First-principles data

Calculations on chalcopyrite LiGaSe2 with r2SCAN yield a net magnetic moment of 0.00 μB per formula unit.